Calculated properties

Compound & Space group & System & Method & Result \\
\hline
diamond-cubic Ge & Fd-3m & at 2 GPa & RPBE & density of states within about 0.2 eV of the Fermi energy 0.017 states/eV per atom \\
rock-salt ScN & Fm-3m & -3.6% biaxial strain in the (001) plane, other dimensions held & PBEsol & density of states within about 0.2 eV of the Fermi energy 0.038 states/eV per atom; E_strained − E_unstrained 54.77 meV atom⁻¹; half-trace of the in-plane stress tensor (compression negative) -24.22 GPa \\